Crystal  Space group  Method  N(E_F) [per eV per atom]
NbV4W intermetallic  F-43m, no. 216  r²SCAN  0.26
Sr3IrGa3  C2/m  r²SCAN  0.78
ScMnCu4Al2  P4/mmm  r²SCAN  0.31
YRhAl11  C2/m  r²SCAN  0.39